Calculations on orthorhombic CoGaVO4 (Imma) with r²SCAN+U yield a total magnetic moment of 1.00 μB per formula unit.
Calculations on hexagonal Ca2Mg2CuP3 (P6_3/mmc) with r²SCAN+rVV10 yield a total magnetic moment of 0.00 μB per formula unit.
With PBEsol, we obtain for monoclinic CoCu3 (C2/m) (remark: another spin order may be lower) a total magnetic moment of 1.41 μB per formula unit.
Calculations on VSn3S4Te4 (P3m1) with r²SCAN+rVV10+SOC (remark: another spin order may be lower) yield a total magnetic moment of 1.25 μB per formula unit.
With r²SCAN, we obtain for hexagonal Mg4Zr (P-6m2) a total magnetic moment of 0.00 μB per formula unit.
Calculations on tetragonal BaCoCu2O4 (P4/mmm) with mTASK (remark: another spin order may be lower) yield a total magnetic moment of 2.48 μB per formula unit.
With r²SCAN, we obtain for monoclinic Ag2Si2O5 (P2_1) a total magnetic moment of 0.00 μB per formula unit.
With r²SCAN+rVV10, we obtain for cubic rhodium monoboride (F-43m) a total magnetic moment of 0.00 μB per formula unit.
With r²SCAN, we obtain for tetragonal LaPt4Cd (P4/mmm) a total magnetic moment of 0.00 μB per formula unit.
With LDA (VWN), we obtain for pyrite-type MnTe2 (Pa-3) (remark: other calculations of this phase find no net moment) a total magnetic moment of 4.32 μB per formula unit.
With r²SCAN+U, we obtain for orthorhombic NiSc2O4 (Cmc2_1) (remark: the magnetic order is undecided) a total magnetic moment of 2.00 μB per formula unit.
With r²SCAN, we obtain for β-NaFeO2-type cadmium germanium nitride a total magnetic moment of 0.00 μB per formula unit.
Calculations on monoclinic Mo2VSe6 (C2/m) with TASK (remark: another spin order may be lower) yield a total magnetic moment of 0.81 μB per formula unit.
With r²SCAN, we obtain for rhombohedral AlWSi2ON4F (R3m) a total magnetic moment of 0.00 μB per formula unit.
Calculations on rhombohedral Hg3SbO2F6 (R-3m) with r²SCAN+rVV10 yield a total magnetic moment of 0.00 μB per formula unit.
With PBEsol, we obtain for monoclinic Co2Pd2Ni3 (C2/m) (remark: another spin order may be lower) a total magnetic moment of 6.21 μB per formula unit.
Calculations on rhombohedral Fe3PtSb12 (R-3) with PBE (remark: another spin order may be lower) yield a total magnetic moment of 1.95 μB per formula unit.
Calculations on cubic Rb2ReBr6 (Fm-3m) with r²SCAN+SOC (remark: not the ground state) yield a total magnetic moment of 2.93 μB per formula unit.
With r²SCAN, we obtain for hexagonal Gd5Si3 (P6_3/mcm) a total magnetic moment of 38.01 μB per formula unit.
Calculations on M-niobium(V) oxide (I4/mmm) with r²SCAN yield a total magnetic moment of 0.00 μB per formula unit.
With PBEsol, we obtain for tetragonal Sc3CoPt2 (P4/mmm) a total magnetic moment of 0.40 μB per formula unit.
With r²SCAN, we obtain for hexagonal lanthanum vanadate (P6_222) a total magnetic moment of 0.00 μB per formula unit.
With r²SCAN+U, we obtain for CeSBr3 (C2/m) a total magnetic moment of 1.0 μB per formula unit.
Calculations on MnFeP2S6 (C2) with LDA (remark: another spin order may be lower) yield a total magnetic moment of 7.75 μB per formula unit.
Calculations on 1T-vanadium ditelluride with r²SCAN+rVV10 (remark: other calculations of this phase find no net moment) yield a total magnetic moment of 1.27 μB per formula unit.
With PBEsol, we obtain for monoclinic ScTi4N4 (C2/m) a total magnetic moment of 0.00 μB per formula unit.
With r²SCAN+D4, we obtain for orthorhombic TiTe5 (Cmcm) a total magnetic moment of 0.00 μB per formula unit.
With PBEsol, we obtain for MnCr6Ga6 (Immm) (remark: another spin order may be lower) a total magnetic moment of 4.13 μB per formula unit.
Calculations on rhombohedral LuScO2 (R-3m) with r²SCAN yield a total magnetic moment of 0.00 μB per formula unit.
Calculations on monoclinic LuBeAlC2 (P2/m) with r²SCAN+rVV10 yield a total magnetic moment of 0.00 μB per formula unit.
With r²SCAN, we obtain for rhombohedral sodium tantalum oxide (R-3c) a total magnetic moment of 0.00 μB per formula unit.
Calculations on tetragonal GdTeSe2O (P4/nmm) with HSE06 (remark: another spin order may be lower) yield a total magnetic moment of 7.00 μB per formula unit.